glassy Y11Hf10.6Al9.5La6.8O62.1 by r2SCAN meta-GGA (remark: a learned potential made the glass) => static dielectric constant 18.961
Ba3Sn2P4(10-1) (P21/c), terminated by Sn over P, from the bulk band edges by r²SCAN+rVV10 => surface electron affinity 2.79 eV
V5Ni (Cmmm) by r2SCAN meta-GGA => density 6.79 g/cm³
MnPt4Li3 (Pmmm) by MACE-MPA-0 (machine-learned potential) => bulk modulus 105 GPa